First-principles data

According to r2SCAN+rVV10, SiCH2Br2 [Cc] has a formation energy per atom of -0.5 eV atom⁻¹.
According to r2SCAN, La2Co8B8H [P-1] (NSP calculation) has an atomic volume of 10 Å³ per atom.